Calculated properties

formula & case & functional & energy relative to the Pm-3m structure [meV/atom] \\
\hline
cubic rhenium trioxide & R$\bar{3}$c before relaxation & PBEsol & -4.28 \\